AMSET without the carriers' screening of phonons (r²SCAN's bands fitted to HSE06's, with spin-orbit coupling) gives Ag₂SrGeS₄ (I222) a ratio of POP to total scattering rate for holes in the pristine crystal at T = 300 K of 99 %, a best-to-worst-axis S²σ ratio at 300 K from AMSET, at the hole concentration that maximises the best-axis S²σ of 2.5, a doping-optimised p-type AMSET power factor along the most favourable axis at 300 K of 2.5 μW/(cm K²), a σ (p = 10¹⁹ cm⁻³, 300 K, AMSET) of 40 S/cm and a μh (p = 10¹⁹ cm⁻³, 300 K, AMSET) of 25 cm2/V·s.